DFT results

SrNi2Cu [R3m] was studied in r²SCAN with spin–orbit coupling, where its magnetic anisotropy constant equals 0.40 MJ/m³, its magnetic anisotropy energy equals 0.093 meV per magnetic atom and its spin magnetisation equals 0.09 T. YSc(BO3)2 [R-3] was studied in r2SCAN, where its shear modulus equals 70 GPa and its Young's modulus equals 184 GPa. Within r²SCAN with HSE06 band edges, substitutional Co on the Ga site in CdGaON [Pca21, No. 29] is found to have a zero phonon line (hole capture at charge 0) of 1.05 eV, a relaxation energy (hole capture at charge 0) of 0.31 eV, a mean phonon energy (hole capture at charge 0) of 68 meV, a lower bound on the Huang Rhys factor (hole capture at charge 0) of 4.6, a classical barrier to nonradiative capture (hole capture at charge 0) of 0.43 eV and an emission peak if radiative (hole capture at charge 0) of 0.73 eV. A 2D form of zirconium titanium tin sulfide (ZrTi2Sn2S10) [C2/m, No. 12] (2 layers) was studied in MACE-MPA-0+D3(BJ) (machine-learned potential), where its cleavage energy equals 0.5 J/m2. Holes in the valence band of tetragonal CsN3 was studied in r²SCAN with spin–orbit coupling (remark: The holes are so heavy that they may hop rather than move in bands, which the calculation assumes), where its Seebeck coefficient at 300 K (doping 1e+18 per cm³) equals 792 μV/K, its Seebeck coefficient at 300 K (doping 1e+19 per cm³) equals 594 μV/K, its Seebeck coefficient at 300 K (doping 1e+20 per cm³) equals 398 μV/K and its Seebeck coefficient at 300 K (doping 1e+21 per cm³) equals 212 μV/K. Ta2Si3C4Ge [I-4m2, No. 119] was studied in r2SCAN, where its lowest optical phonon at the zone centre (negative if imaginary) equals 58.92 cm⁻¹. Within r2SCAN, a dilute Ag solute in Mn5Si3-type Zr5Si3 [P63/mcm] (remark: it replaces Si) is found to have a heat of solution at saturation of 0.88 eV and a change of volume of 5.2 Å³ per solute atom. Within r²SCAN+rVV10, sodium scandium gallium iodide (Na2ScGaI6) [R3, No. 146] is found to have an energy above hull of 64 meV/atom, a cohesive energy of 3.00 eV/atom, a density of 4.18 g/cm³ and a formation energy with spin-orbit coupling of -1.166 eV/atom. Within r2SCAN, the (110) facet of chalcopyrite BeGeN2 (terminated by BeGeN2 over BeGeN2, from the bulk band edges) is found to have a surface ionization energy of 6.6 eV. Within r²SCAN+rVV10 with HSE06 band edges, P2/c InNbO4(110) on Ia-3 Gd2O3(110) (remark: 4f levels left out) is found to have a valence offset (film less substrate) of -0.45 eV and a conduction offset (film less substrate) of -0.98 eV. Electron carriers in Ba5Cd2Sb4O2 [C2/m, No. 12] was studied in HSE06 with spin–orbit coupling, where its Seebeck coefficient at 300 K (doping 1e+18 per cm³) equals -442 μV/K, its Seebeck coefficient at 300 K (doping 1e+19 per cm³) equals -252 μV/K and its Seebeck coefficient at 300 K (doping 1e+20 per cm³) equals -91 μV/K. CaAgGa2Al2 [P-3m1] was studied in r2SCAN, where its wavelength (dip in reflectance) equals 420 nm and its reflectance (dip in reflectance) equals 58 %.